DFT results

PBE predicts that Sn3Sb5 (space group P4mm) has a unit cell volume of 243.3 Å³ and a number of formula units Z of 1.
r2SCAN predicts that Ag₅F (space group #65) has a unit cell volume of 194.9 Å³ and a number of formula units Z of 2.